Computed values

According to r²SCAN, the (11-20) surface of Er(OH)3 [P63/m] (ending in 2 H over O and O) (remark: 4f levels left out) has an onset of empty surface states below the bulk CB edge of 0.14 eV and a mean in-plane tensile surface stress of 0.8 N/m.
At the r²SCAN+U level, the (001) surface of Sr₂MnWO₆ [P2₁/c] (terminated by a half-occupied layer of Sr, with O beneath) shows an onset of empty surface states below the bulk CB edge of 0.17 eV and a mean in-plane tensile surface stress of 0.9 N/m.
At the r²SCAN+rVV10 level, the (021) surface of CsDyCdTe₃ [Cmcm] (terminated by a half-occupied layer of Dy, with Te beneath) (remark: 4f levels left out) shows an onset of empty surface states below the bulk CB edge of 0.13 eV and a mean in-plane tensile surface stress of 0.1 N/m.
According to r²SCAN, the (013) surface of Na₂Pd₃O₄ [Immm] (NaO-terminated, with Pd beneath) has an onset of empty surface states below the bulk CB edge of 0.46 eV and a mean in-plane tensile surface stress of 0.8 N/m.